Calculations on La$_{4}$PtNi$_{2}$Pd (Pmm2) with r²SCAN yield a volume of the unit cell of 193.6 Å³ and a number of atoms in the cell of 8.

With PET-MAD-S 1.6 (machine-learned potential), we obtain for CsI$_{2}$F (P4/mmm) a volume of the unit cell (4 atoms) of 154.7 Å³.

Calculations on ordered In$_{0.75}$Ga$_{0.25}$P$_{0.25}$As$_{0.75}$ (Pm) with SCAN yield a volume of the unit cell (8 atoms) of 208.9 Å³.

Calculations on Co$_{2}$Si (Pnma) with PBE yield a volume of the unit cell (Z = 4) of 127.6 Å³.

Calculations on PtAg (Pm-3m) with mBEEF yield a volume of the unit cell (2 atoms) of 31.74 Å³ and a volume per atom of 15.87 Å³.

With r²SCAN+SOC, we obtain for ordered ZnSn$_{0.5}$Si$_{0.5}$As$_{1.5}$P$_{0.5}$ (P1) a volume of the unit cell of 181.0 Å³, a number of atoms in the cell of 8 and a volume per atom of 22.62 Å³.

With r²SCAN+D4, we obtain for TeS2 (P2/c) a volume of the unit cell (6 atoms) of 168.2 Å³.

Calculations on KLaIn$_{2}$Br$_{6}$ (R3) with HSE06 yield a volume of the unit cell (hexagonal axes) of 1248 Å³ and a number of formula units Z of 3.

With PET-MAD-S 1.6 (machine-learned potential), we obtain for ordered Zr$_{0.5}$Ti$_{3.5}$CN (Imm2) a volume of the unit cell of 315.9 Å³, a number of atoms in the cell of 24 and a volume per atom of 13.16 Å³.

With AM05, we obtain for cotunnite-type PbBr$_{2}$ (Pnma) a volume of the unit cell of 695.4 Å³ and a number of formula units Z of 4.

Calculations on Ca3Sc2Os (P4/mmm) with PBEsol yield a volume of the unit cell (Z = 1) of 164.5 Å³.

Calculations on B1 LaSe with PBE yield a volume of the unit cell (8 atoms) of 227.7 Å³ and a volume per atom of 28.46 Å³.

With r²SCAN+rVV10, we obtain for Ti$_{2}$SiS$_{5}$ (P1) a volume of the unit cell of 1632 Å³ and a number of atoms in the cell of 80.

Calculations on HgCu$_{7}$ (Fm-3m) with LDA yield a volume of the unit cell (32 atoms) of 387.8 Å³ and a volume per atom of 12.12 Å³.

With r²SCAN, we obtain for Hf3ZrIr4Ni4 (Cm) a volume of the unit cell of 375.7 Å³ and a number of formula units Z of 2.

Calculations on Sc$_{3}$Co$_{2}$Ga (P4/mmm) with HSE06 (remark: doubtful) yield a volume of the unit cell (6 atoms) of 104.0 Å³.

Calculations on Cr$_{2}$SiO$_{4}$ (Fddd) with r²SCAN+U+rVV10 yield a volume of the unit cell of 605.9 Å³ and a number of atoms in the cell of 56.

With r²SCAN, we obtain for SrCrSnAs$_{2}$ (Cmcm) a volume of the unit cell of 507.6 Å³, a number of atoms in the cell of 20 and a volume per atom of 25.38 Å³.

With SCAN+rVV10, we obtain for LaPtSi (Fdd2) a volume of the unit cell (24 atoms) of 520.4 Å³.

Calculations on CaSiP2 (I-42d) with r²SCAN+rVV10 yield a volume of the unit cell (16 atoms) of 341.6 Å³.

With PBEsol, we obtain for V$_{6}$CrOs$_{5}$ (Immm) a volume of the unit cell (Z = 2) of 314.5 Å³ and a volume per atom of 13.10 Å³.

Calculations on NaCl-type YH with r²SCAN yield a volume of the unit cell of 121.0 Å³ and a number of atoms in the cell of 8.

Calculations on FeRhPd2 (P4/mmm) with r²SCAN yield a volume of the unit cell of 56.58 Å³ and a number of formula units Z of 1.

With r²SCAN+rVV10, we obtain for BaAu2Bi2 (P4/nmm) a volume of the unit cell of 285.7 Å³, a number of atoms in the cell of 10 and a volume per atom of 28.57 Å³.

Calculations on HfSnS$_{4}$ (C2/m) with rev-vdW-DF2 yield a volume of the unit cell (Z = 2) of 272.9 Å³.

With r²SCAN, we obtain for Os$_{2}$HfSi (Fm-3m) a volume of the unit cell of 237.3 Å³ and a number of atoms in the cell of 16.

Calculations on beta-InSe with PBE+D3(BJ) yield a volume of the unit cell (8 atoms) of 236.3 Å³.

With MS2, we obtain for LaB4C4 (P-6m2) a volume of the unit cell (Z = 1) of 116.4 Å³.

Calculations on V$_{3}$CrB$_{2}$ (Amm2) with r²SCAN yield a volume of the unit cell of 122.4 Å³, a number of atoms in the cell of 12 and a volume per atom of 10.20 Å³.

With r²SCAN+rVV10, we obtain for RbHf$_{2}$Br$_{9}$ (P2/c) a volume of the unit cell (24 atoms) of 775.9 Å³.

With r²SCAN, we obtain for CdNpO$_{4}$ (Cmmm) a volume of the unit cell of 168.5 Å³, a number of formula units Z of 2 and a volume per atom of 14.04 Å³.

Calculations on TaSbO$_{5}$ (I4mm) with WC yield a volume of the unit cell (14 atoms) of 262.5 Å³ and a volume per atom of 18.75 Å³.